Simulation summary

Compound & Symmetry & Method & Result \\
\hline
TlAuTe & Pmma & r2SCAN+rVV10 & conventional cell volume (6 atoms) 181.3 Å³ \\
V$_{4}$W$_{3}$Os$_{5}$ & P4/mmm, No. 123 & DFT (r2SCAN) & conventional cell volume (12 atoms) 171.8 Å³; volume per atom 14.32 Å³ \\